Calculated properties

We ran r2SCAN+rVV10 on monoclinic AgScSnTe3 (space group P21/m) and found that its principal EFG component V_zz at the Sn site is -5.94 ×10²¹ V/m² and its η_Q(Sn) is 0.29.

When rhombohedral GaTe (space group R-3m) (T = 300 K) is calculated with r2SCAN+rVV10, the median phonon mean free path for heat conduction is 85 nm, the median v_g (heat carriers) is 1.8 km/s and the median lifetime of the phonons responsible for heat conduction is 45 ps.

We ran r2SCAN+rVV10 on cubic Cl15MnTh6 (space group Im-3m) (remark: has imaginary modes) and found that its most negative phonon frequency is -109 cm-1.

When tetragonal BBaCuNdO5 (space group P4bm) is calculated with r2SCAN and HSE06, the maximum longitudinal piezoelectric modulus e is 1.41 C/m2, the maximum longitudinal piezoelectric strain coefficient is 9.8 pC/N, the maximum shear piezoelectric charge constant is 7.7 pC/N, the hydrostatic piezoelectric strain coefficient (magnitude) is 7.5 pC/N, the maximum longitudinal piezoelectric voltage coefficient is 58.6 mV m/N and the (k_t²)_max is 7.6 %.